DFT results

| Formula | Case | Theory | Maximum atom-resolved spin moment [μB] |
|---|---|---|---|
| tetragonal rutile VO<sub>2</sub> | ε_[110] = +3%, uniaxial | HSE06 hybrid DFT | 1.048 |